We ran optPBE-vdW on Pb_Bi (site 2 of 2) in Ag2Bi2O2SSe (P4mm, No. 99) (sublattice concentration 1/8) (remark: doubtful: it includes the strain energy of another functional's geometry) and found that its substitution energy E_sub is 0.3 eV.

When Ti substituting for Mn (site 1 of 3) in MnGa (R-3m) (1 in 13) is calculated with DFT (PBEsol), the substitution energy E_sub is -0.4 eV.

When Ga_Al in SrAl2P2 (P63/mmc, No. 194) (sublattice concentration 1/12) is calculated with DFT (PBEsol), the substitution energy E_sub is 0.1 eV.

When Pd substituting for Pt (site 4 of 5) in Pt5Cu3 (P1) (1 in 15) is calculated with DFT (PBEsol), the substitution energy E_sub is 0.0 eV.

When Al_Pd (site 3 of 3) in tetragonal PdS (sublattice concentration 1/16) is calculated with HSE06 hybrid DFT (remark: doubtful: it includes the strain energy of another functional's geometry), the substitution energy E_sub is -0.5 eV.

We ran r2SCAN meta-GGA on Cu_Mg in Mg2AuAg (P4/mmm, No. 123) (sublattice concentration 1/16) and found that its substitution energy E_sub is 0.9 eV.

When Bi substituting for Ga in wolframite-type GaTaO4 (P2/c) (1 in 4) is calculated with DFT-LDA (remark: doubtful: it includes the strain energy of another functional's geometry), the substitution energy E_sub is 2.8 eV.

When P_Te in InGaSTe (P-6m2, No. 187) (sublattice concentration 1/8) is calculated with r2SCAN+D3(BJ), the substitution energy E_sub is 0.8 eV.

We ran SOGGA on Al_Pt in BaPt4Ge12 (Im-3, No. 204) (sublattice concentration 1/8) (remark: doubtful: it includes the strain energy of another functional's geometry) and found that its substitution energy E_sub is 1.5 eV.

We ran HSE06 hybrid DFT on Si_P (site 3 of 4) in In5Ga3P4As4 (R3m, No. 160) (sublattice concentration 1/12) and found that its substitution energy E_sub is 2.1 eV.

When Sb substituting for Se (next to 3 Ta) in a sheet of TaMoSe4 (1 in 24) is calculated with DFT (PBEsol), the substitution energy E_sub is 2.2 eV.

We ran optB86b-vdW on Hf_Sc in ScIn2AlN4 (Amm2, No. 38) (sublattice concentration 1/4) (remark: doubtful: it includes the strain energy of another functional's geometry) and found that its substitution energy E_sub is 0.4 eV.

When Sn_Ta (site 2 of 2) in 6R-TaS2 (sublattice concentration 1/8) is calculated with r2SCAN meta-GGA (remark: doubtful: it includes the strain energy of another functional's geometry), the substitution energy E_sub is 4.2 eV.

When Sr_W in W2B (I4/mcm, No. 140) (sublattice concentration 1/16) is calculated with DFT-LDA (remark: doubtful: it includes the strain energy of another functional's geometry), the substitution energy E_sub is 5.3 eV.

When Zr_Ti (site 3 of 4) in Ti4Nb3VN8 (Cm, No. 8) (sublattice concentration 1/12) is calculated with r2SCAN+SOC, the substitution energy E_sub is 0.3 eV.